Crystal & Symmetry & System & Functional & Remark & Result \\
\hline
tetragonal tungsten bronze Ba3Nb5O15 & - & - & DFT-r2SCAN & metallic, and in good metals electrons carry most of the heat & bulk over shear modulus 1.73; longitudinal sound speed 7.21 km/s; transverse sound speed 4.12 km/s; mean sound speed 4.58 km/s; Debye temperature 568 K; minimum lattice thermal conductivity 1.5 W/(m K) \\
orthorhombic ZnSiN2 & Pna21 & Si on Zn's site, in the growth that favours it most & r2SCAN with HSE06 band edges & - & formation energy with Fermi level in mid gap 1.41 eV \\